According to r²SCAN, hexagonal dysprosium(III) hydroxide has a u_rms of Dy along c at 298 K of 0.065 angstrom, an rms displacement of Dy perpendicular to c at 298 K of 0.080 angstrom, a u_rms of O along c at 298 K of 0.097 angstrom, an rms displacement of O perpendicular to c at 298 K of 0.093 angstrom, a u_rms of H along c at 298 K of 0.237 angstrom and an rms displacement of H perpendicular to c at 298 K of 0.155 angstrom.

According to r2SCAN+rVV10, KFeSe2 in C2/c has an RMS atomic displacement (Se, a axis, 298 K) of 0.144 angstrom, a root-mean-square displacement of selenium atoms along b at 298 K of 0.144 angstrom and a u_rms of Se along c at 298 K of 0.122 angstrom.

According to r2SCAN+rVV10, MgGaAlTe2Se2 in P1 has an RMS atomic displacement (Mg, a axis, 298 K) of 0.123 angstrom, a root-mean-square displacement of magnesium atoms along b at 298 K of 0.122 angstrom, a u_rms of Mg along c at 298 K of 0.133 angstrom, an RMS atomic displacement (Ga, a axis, 298 K) of 0.113 angstrom, a root-mean-square displacement of gallium atoms along b at 298 K of 0.111 angstrom and a u_rms of Ga along c at 298 K of 0.112 angstrom.

According to r²SCAN, CuAu2F8 in P21/c has an RMS atomic displacement (F, a axis, 298 K) of 0.131 angstrom, a root-mean-square displacement of fluorine atoms along b at 298 K of 0.129 angstrom and a u_rms of F along c at 298 K of 0.146 angstrom.

At the r²SCAN level, ErZnAsO in P4/nmm shows a u_rms of Er along c at 298 K of 0.082 angstrom, an rms displacement of Er perpendicular to c at 298 K of 0.076 angstrom, a u_rms of Zn along c at 298 K of 0.122 angstrom, an rms displacement of Zn perpendicular to c at 298 K of 0.099 angstrom, a u_rms of As along c at 298 K of 0.090 angstrom and an rms displacement of As perpendicular to c at 298 K of 0.097 angstrom.

At the r²SCAN level, Mg2Sn3O8 in C2/m shows an RMS atomic displacement (Mg, a axis, 298 K) of 0.078 angstrom, a root-mean-square displacement of magnesium atoms along b at 298 K of 0.080 angstrom, a u_rms of Mg along c at 298 K of 0.082 angstrom, an RMS atomic displacement (Sn, a axis, 298 K) of 0.076 angstrom, a root-mean-square displacement of tin atoms along b at 298 K of 0.061 angstrom and a u_rms of Sn along c at 298 K of 0.058 angstrom.

At the r2SCAN+rVV10 level, La3MnAlSe7 in P63 shows a u_rms of La along c at 298 K of 0.107 angstrom, an rms displacement of La perpendicular to c at 298 K of 0.094 angstrom, a u_rms of Mn along c at 298 K of 0.107 angstrom, an rms displacement of Mn perpendicular to c at 298 K of 0.109 angstrom, a u_rms of Al along c at 298 K of 0.087 angstrom and an rms displacement of Al perpendicular to c at 298 K of 0.102 angstrom.

According to r²SCAN, Sr4Cu2WMoO12 in P4/m has a u_rms of Sr along c at 298 K of 0.097 angstrom, an rms displacement of Sr perpendicular to c at 298 K of 0.086 angstrom, a u_rms of Cu along c at 298 K of 0.091 angstrom, an rms displacement of Cu perpendicular to c at 298 K of 0.061 angstrom, a u_rms of W along c at 298 K of 0.063 angstrom and an rms displacement of W perpendicular to c at 298 K of 0.058 angstrom.

At the r²SCAN level, Na3Mg2P5O16 in P2/c shows an RMS atomic displacement (Na, a axis, 298 K) of 0.112 angstrom, a root-mean-square displacement of sodium atoms along b at 298 K of 0.135 angstrom, a u_rms of Na along c at 298 K of 0.134 angstrom, an RMS atomic displacement (Mg, a axis, 298 K) of 0.083 angstrom, a root-mean-square displacement of magnesium atoms along b at 298 K of 0.086 angstrom and a u_rms of Mg along c at 298 K of 0.082 angstrom.

According to r2SCAN+rVV10, C6H6CuN2O4 in C2/c has an RMS atomic displacement (H, a axis, 298 K) of 0.221 angstrom, a root-mean-square displacement of hydrogen atoms along b at 298 K of 0.179 angstrom and a u_rms of H along c at 298 K of 0.242 angstrom.

At the r2SCAN+U level, SrCoP2O7 in P21/c shows an RMS atomic displacement (P, a axis, 298 K) of 0.071 angstrom, a root-mean-square displacement of phosphorus atoms along b at 298 K of 0.072 angstrom, a u_rms of P along c at 298 K of 0.072 angstrom, an RMS atomic displacement (O, a axis, 298 K) of 0.096 angstrom, a root-mean-square displacement of oxygen atoms along b at 298 K of 0.094 angstrom and a u_rms of O along c at 298 K of 0.094 angstrom.

According to r2SCAN+U, CaV2O4 in P21/c has an RMS atomic displacement (Ca, a axis, 298 K) of 0.063 angstrom, a root-mean-square displacement of calcium atoms along b at 298 K of 0.073 angstrom, a u_rms of Ca along c at 298 K of 0.070 angstrom, an RMS atomic displacement (V, a axis, 298 K) of 0.057 angstrom, a root-mean-square displacement of vanadium atoms along b at 298 K of 0.055 angstrom and a u_rms of V along c at 298 K of 0.058 angstrom.

At the r²SCAN level, cadmium selenite (CdSeO3) in Pnma shows an RMS atomic displacement (Cd, a axis, 298 K) of 0.095 angstrom, a root-mean-square displacement of cadmium atoms along b at 298 K of 0.095 angstrom, a u_rms of Cd along c at 298 K of 0.092 angstrom, an RMS atomic displacement (Se, a axis, 298 K) of 0.080 angstrom, a root-mean-square displacement of selenium atoms along b at 298 K of 0.091 angstrom and a u_rms of Se along c at 298 K of 0.080 angstrom.

According to r²SCAN, Ba(ClO3)2·H2O in C2/c has an RMS atomic displacement (Ba, a axis, 298 K) of 0.118 angstrom, a root-mean-square displacement of barium atoms along b at 298 K of 0.117 angstrom, a u_rms of Ba along c at 298 K of 0.111 angstrom, an RMS atomic displacement (H, a axis, 298 K) of 0.246 angstrom, a root-mean-square displacement of hydrogen atoms along b at 298 K of 0.190 angstrom and a u_rms of H along c at 298 K of 0.199 angstrom.

According to r²SCAN, Fe5B2 in Cmmm has an RMS atomic displacement (Fe, a axis, 298 K) of 0.059 angstrom, a root-mean-square displacement of iron atoms along b at 298 K of 0.057 angstrom, a u_rms of Fe along c at 298 K of 0.058 angstrom, an RMS atomic displacement (B, a axis, 298 K) of 0.059 angstrom, a root-mean-square displacement of boron atoms along b at 298 K of 0.067 angstrom and a u_rms of B along c at 298 K of 0.066 angstrom.

At the r2SCAN+U level, CaFeGaO4 in Cmcm shows an RMS atomic displacement (Ca, a axis, 298 K) of 0.082 angstrom, a root-mean-square displacement of calcium atoms along b at 298 K of 0.086 angstrom, a u_rms of Ca along c at 298 K of 0.074 angstrom, an RMS atomic displacement (Fe, a axis, 298 K) of 0.086 angstrom, a root-mean-square displacement of iron atoms along b at 298 K of 0.075 angstrom and a u_rms of Fe along c at 298 K of 0.081 angstrom.

At the r²SCAN level, NaScGe2O6 in C2/c shows an RMS atomic displacement (Na, a axis, 298 K) of 0.158 angstrom, a root-mean-square displacement of sodium atoms along b at 298 K of 0.113 angstrom, a u_rms of Na along c at 298 K of 0.131 angstrom, an RMS atomic displacement (Sc, a axis, 298 K) of 0.071 angstrom, a root-mean-square displacement of scandium atoms along b at 298 K of 0.072 angstrom and a u_rms of Sc along c at 298 K of 0.072 angstrom.

According to r²SCAN, CaIn2F8 in C2/m has an RMS atomic displacement (Ca, a axis, 298 K) of 0.092 angstrom, a root-mean-square displacement of calcium atoms along b at 298 K of 0.115 angstrom, a u_rms of Ca along c at 298 K of 0.091 angstrom, an RMS atomic displacement (In, a axis, 298 K) of 0.080 angstrom, a root-mean-square displacement of indium atoms along b at 298 K of 0.079 angstrom and a u_rms of In along c at 298 K of 0.104 angstrom.

At the r²SCAN level, Na5Nd4Si4O16F in I-4 shows a u_rms of O along c at 298 K of 0.102 angstrom, an rms displacement of O perpendicular to c at 298 K of 0.099 angstrom, a u_rms of F along c at 298 K of 0.152 angstrom and an rms displacement of F perpendicular to c at 298 K of 0.096 angstrom.

At the r²SCAN level, NdVO4 in I41/amd shows a u_rms of Nd along c at 298 K of 0.060 angstrom, an rms displacement of Nd perpendicular to c at 298 K of 0.078 angstrom, a u_rms of V along c at 298 K of 0.056 angstrom, an rms displacement of V perpendicular to c at 298 K of 0.078 angstrom, a u_rms of O along c at 298 K of 0.084 angstrom and an rms displacement of O perpendicular to c at 298 K of 0.108 angstrom.

According to r2SCAN+rVV10, (HNO3)(XeF2) in Pnma has an RMS atomic displacement (H, a axis, 298 K) of 0.186 angstrom, a root-mean-square displacement of hydrogen atoms along b at 298 K of 0.246 angstrom, a u_rms of H along c at 298 K of 0.203 angstrom, an RMS atomic displacement (O, a axis, 298 K) of 0.161 angstrom, a root-mean-square displacement of oxygen atoms along b at 298 K of 0.238 angstrom and a u_rms of O along c at 298 K of 0.187 angstrom.

At the r²SCAN level, Sm3AgSiS7 in P63 shows a u_rms of Ag along c at 298 K of 0.123 angstrom, an rms displacement of Ag perpendicular to c at 298 K of 0.095 angstrom, a u_rms of Sm along c at 298 K of 0.085 angstrom, an rms displacement of Sm perpendicular to c at 298 K of 0.086 angstrom, a u_rms of Si along c at 298 K of 0.073 angstrom and an rms displacement of Si perpendicular to c at 298 K of 0.084 angstrom.

According to r²SCAN, Na2PdS2 in Cmc21 has an RMS atomic displacement (S, a axis, 298 K) of 0.092 angstrom, a root-mean-square displacement of sulfur atoms along b at 298 K of 0.118 angstrom and a u_rms of S along c at 298 K of 0.108 angstrom.

At the r2SCAN+rVV10 level, ZrTeSe4 in P2/m shows an RMS atomic displacement (Zr, a axis, 298 K) of 0.138 angstrom, a root-mean-square displacement of zirconium atoms along b at 298 K of 0.095 angstrom, a u_rms of Zr along c at 298 K of 0.104 angstrom, an RMS atomic displacement (Te, a axis, 298 K) of 0.160 angstrom, a root-mean-square displacement of tellurium atoms along b at 298 K of 0.111 angstrom and a u_rms of Te along c at 298 K of 0.112 angstrom.